Q: What does r2SCAN give for SrPdIn4 [Cmcm, No. 63]?
A: The net magnetic moment μ is 0.00 μ_B/atom.

Q: What does r2SCAN+rVV10 give for Zn2GeSiAs4 [P2221, No. 17]?
A: The net magnetic moment μ is 0.00 μ_B/atom.